orthorhombic Ag$_2$SiS$_3$ (Cmc2$_1$) was studied in DFT-r2SCAN, where its C$_V$,m at 50 K equals 51.0 J/(mol K), its C$_V$,m at 100 K equals 84.0 J/(mol K), its C$_V$,m at 200 K equals 118.8 J/(mol K), its C$_V$,m at 298 K equals 132.6 J/(mol K), its C$_V$,m at 600 K equals 144.6 J/(mol K) and its C$_V$,m at 1000 K equals 147.6 J/(mol K).

orthorhombic Ba$_2$GeO$_4$ (barium orthogermanate) (Pnma) was studied in DFT-r2SCAN, where its C$_V$,m at 50 K equals 42.0 J/(mol K), its C$_V$,m at 100 K equals 81.2 J/(mol K), its C$_V$,m at 200 K equals 122.5 J/(mol K), its C$_V$,m at 298 K equals 142.8 J/(mol K), its C$_V$,m at 600 K equals 164.5 J/(mol K) and its C$_V$,m at 1000 K equals 170.8 J/(mol K).

YCoGe (Pnma) was studied in DFT-r2SCAN, where its C$_V$,m at 50 K equals 19.2 J/(mol K), its C$_V$,m at 100 K equals 48.6 J/(mol K), its C$_V$,m at 200 K equals 66.6 J/(mol K), its C$_V$,m at 298 K equals 70.8 J/(mol K), its C$_V$,m at 600 K equals 73.8 J/(mol K) and its C$_V$,m at 1000 K equals 74.4 J/(mol K).

orthorhombic Sr$_3$Ga$_2$N$_4$ (Pnna) was studied in DFT-r2SCAN, where its C$_V$,m at 50 K equals 43.2 J/(mol K), its C$_V$,m at 100 K equals 97.2 J/(mol K), its C$_V$,m at 200 K equals 158.4 J/(mol K), its C$_V$,m at 298 K equals 186.3 J/(mol K), its C$_V$,m at 600 K equals 213.3 J/(mol K) and its C$_V$,m at 1000 K equals 220.5 J/(mol K).

Ca3MnN3 (Cmcm) was studied in DFT-r2SCAN, where its C$_V$,m at 50 K equals 16.1 J/(mol K), its C$_V$,m at 100 K equals 60.9 J/(mol K), its C$_V$,m at 200 K equals 116.2 J/(mol K), its C$_V$,m at 298 K equals 140.0 J/(mol K), its C$_V$,m at 600 K equals 163.8 J/(mol K) and its C$_V$,m at 1000 K equals 170.8 J/(mol K).

orthorhombic In$_2$SiO$_5$ (Pnnm) was studied in DFT-r2SCAN, where its C$_V$,m at 50 K equals 23.2 J/(mol K), its C$_V$,m at 100 K equals 60.0 J/(mol K), its C$_V$,m at 200 K equals 111.2 J/(mol K), its C$_V$,m at 298 K equals 141.6 J/(mol K), its C$_V$,m at 600 K equals 179.2 J/(mol K) and its C$_V$,m at 1000 K equals 192.0 J/(mol K).

monoclinic Fe$_5$O$_8$ (C2/m) was studied in r2SCAN+U, where its C$_V$,m at 50 K equals 25 J/(mol K), its C$_V$,m at 100 K equals 87 J/(mol K), its C$_V$,m at 200 K equals 192 J/(mol K), its C$_V$,m at 298 K equals 247 J/(mol K), its C$_V$,m at 600 K equals 300 J/(mol K) and its C$_V$,m at 1000 K equals 316 J/(mol K).

MgZn4Te5 (P3m1) was studied in r2SCAN+rVV10, where its C$_V$,m at 50 K equals 103 J/(mol K), its C$_V$,m at 100 K equals 180 J/(mol K), its C$_V$,m at 200 K equals 227 J/(mol K), its C$_V$,m at 298 K equals 239 J/(mol K), its C$_V$,m at 600 K equals 247 J/(mol K) and its C$_V$,m at 1000 K equals 248 J/(mol K).

Within DFT-r2SCAN, monoclinic BaBr$_2$·2H$_2$O (C2/c) is found to have a C$_V$,m at 50 K of 57.6 J/(mol K), a C$_V$,m at 100 K of 94.5 J/(mol K), a C$_V$,m at 200 K of 128.7 J/(mol K), a C$_V$,m at 298 K of 147.6 J/(mol K), a C$_V$,m at 600 K of 171.9 J/(mol K) and a C$_V$,m at 1000 K of 187.2 J/(mol K).

Within r2SCAN+rVV10, trigonal Sn$_2$Sb$_2$Te$_5$ (P$\bar{3}$m1) is found to have a C$_V$,m at 50 K of 140.4 J/(mol K), a C$_V$,m at 100 K of 197.1 J/(mol K), a C$_V$,m at 200 K of 216.9 J/(mol K), a C$_V$,m at 298 K of 221.4 J/(mol K), a C$_V$,m at 600 K of 223.2 J/(mol K) and a C$_V$,m at 1000 K of 224.1 J/(mol K).

Within DFT-r2SCAN, orthorhombic BaLaGa$_3$O$_7$ (Cmm2) is found to have a C$_V$,m at 50 K of 52 J/(mol K), a C$_V$,m at 100 K of 116 J/(mol K), a C$_V$,m at 200 K of 193 J/(mol K), a C$_V$,m at 298 K of 235 J/(mol K), a C$_V$,m at 600 K of 278 J/(mol K) and a C$_V$,m at 1000 K of 292 J/(mol K).

Within DFT-r2SCAN, orthorhombic CaLaAl$_3$O$_7$ (Cmm2) is found to have a C$_V$,m at 50 K of 31 J/(mol K), a C$_V$,m at 100 K of 86 J/(mol K), a C$_V$,m at 200 K of 164 J/(mol K), a C$_V$,m at 298 K of 211 J/(mol K), a C$_V$,m at 600 K of 269 J/(mol K) and a C$_V$,m at 1000 K of 288 J/(mol K).

rhombohedral ZnInGaO$_4$ (indium gallium zinc oxide) (R3m) was studied in DFT-r2SCAN, where its C$_V$,m at 50 K equals 19.6 J/(mol K), its C$_V$,m at 100 K equals 53.9 J/(mol K), its C$_V$,m at 200 K equals 107.1 J/(mol K), its C$_V$,m at 298 K equals 135.8 J/(mol K), its C$_V$,m at 600 K equals 163.1 J/(mol K) and its C$_V$,m at 1000 K equals 170.1 J/(mol K).

orthorhombic Ca$_2$Ru$_2$O$_7$ (Ima2) was studied in DFT-r2SCAN, where its C$_V$,m at 50 K equals 31 J/(mol K), its C$_V$,m at 100 K equals 87 J/(mol K), its C$_V$,m at 200 K equals 170 J/(mol K), its C$_V$,m at 298 K equals 213 J/(mol K), its C$_V$,m at 600 K equals 255 J/(mol K) and its C$_V$,m at 1000 K equals 267 J/(mol K).

Within r2SCAN+rVV10, monoclinic ordered YAgTe$_{1.5}$Se$_{0.5}$ (Cm) is found to have a C$_V$,m at 50 K of 52.0 J/(mol K), a C$_V$,m at 100 K of 81.2 J/(mol K), a C$_V$,m at 200 K of 94.4 J/(mol K), a C$_V$,m at 298 K of 97.2 J/(mol K), a C$_V$,m at 600 K of 99.2 J/(mol K) and a C$_V$,m at 1000 K of 99.6 J/(mol K).

CaTiTeO6 (P-31c) was studied in DFT-r2SCAN, where its C$_V$,m at 50 K equals 20.7 J/(mol K), its C$_V$,m at 100 K equals 61.2 J/(mol K), its C$_V$,m at 200 K equals 125.1 J/(mol K), its C$_V$,m at 298 K equals 163.8 J/(mol K), its C$_V$,m at 600 K equals 205.2 J/(mol K) and its C$_V$,m at 1000 K equals 216.9 J/(mol K).

Within r2SCAN+rVV10, Na3TlBr6 (P21/c) is found to have a C$_V$,m at 50 K of 136 J/(mol K), a C$_V$,m at 100 K of 205 J/(mol K), a C$_V$,m at 200 K of 237 J/(mol K), a C$_V$,m at 298 K of 244 J/(mol K), a C$_V$,m at 600 K of 248 J/(mol K) and a C$_V$,m at 1000 K of 249 J/(mol K).

Within DFT-r2SCAN, monoclinic RbEr(SeO$_3$)Cl$_2$ (P2$_1$/c) is found to have a C$_V$,m at 50 K of 65.6 J/(mol K), a C$_V$,m at 100 K of 111.2 J/(mol K), a C$_V$,m at 200 K of 150.4 J/(mol K), a C$_V$,m at 298 K of 168.8 J/(mol K), a C$_V$,m at 600 K of 189.6 J/(mol K) and a C$_V$,m at 1000 K of 195.2 J/(mol K).

Within DFT-r2SCAN, KSb(PO4)2 (R-3) is found to have a C$_V$,m at 50 K of 38 J/(mol K), a C$_V$,m at 100 K of 88 J/(mol K), a C$_V$,m at 200 K of 156 J/(mol K), a C$_V$,m at 298 K of 198 J/(mol K), a C$_V$,m at 600 K of 259 J/(mol K) and a C$_V$,m at 1000 K of 283 J/(mol K).

Within DFT-r2SCAN, Nb3AlC2 (P63/mmc) is found to have a C$_V$,m at 50 K of 12.0 J/(mol K), a C$_V$,m at 100 K of 49.2 J/(mol K), a C$_V$,m at 200 K of 93.6 J/(mol K), a C$_V$,m at 298 K of 115.8 J/(mol K), a C$_V$,m at 600 K of 139.2 J/(mol K) and a C$_V$,m at 1000 K of 145.8 J/(mol K).

orthorhombic VOBr (vanadium(III) oxybromide) (Pmmn) was studied in r2SCAN+U+rVV10, where its C$_V$,m at 50 K equals 14.7 J/(mol K), its C$_V$,m at 100 K equals 31.8 J/(mol K), its C$_V$,m at 200 K equals 53.1 J/(mol K), its C$_V$,m at 298 K equals 62.7 J/(mol K), its C$_V$,m at 600 K equals 71.1 J/(mol K) and its C$_V$,m at 1000 K equals 73.5 J/(mol K).

Within DFT-r2SCAN, monoclinic AgPO$_3$ (silver metaphosphate) (P2$_1$/c) is found to have a C$_V$,m at 50 K of 28.0 J/(mol K), a C$_V$,m at 100 K of 47.0 J/(mol K), a C$_V$,m at 200 K of 70.5 J/(mol K), a C$_V$,m at 298 K of 85.5 J/(mol K), a C$_V$,m at 600 K of 109.0 J/(mol K) and a C$_V$,m at 1000 K of 118.0 J/(mol K).

hexagonal Rb$_2$TiF$_6$ (rubidium hexafluorotitanate) (P6$_3$mc) was studied in DFT-r2SCAN, where its C$_V$,m at 50 K equals 72.0 J/(mol K), its C$_V$,m at 100 K equals 120.6 J/(mol K), its C$_V$,m at 200 K equals 170.1 J/(mol K), its C$_V$,m at 298 K equals 193.5 J/(mol K), its C$_V$,m at 600 K equals 215.1 J/(mol K) and its C$_V$,m at 1000 K equals 221.4 J/(mol K).

Within DFT-r2SCAN, rhombohedral holmium oxyfluoride (HoOF) is found to have a C$_V$,m at 50 K of 10.5 J/(mol K), a C$_V$,m at 100 K of 28.2 J/(mol K), a C$_V$,m at 200 K of 51.3 J/(mol K), a C$_V$,m at 298 K of 61.8 J/(mol K), a C$_V$,m at 600 K of 71.1 J/(mol K) and a C$_V$,m at 1000 K of 73.5 J/(mol K).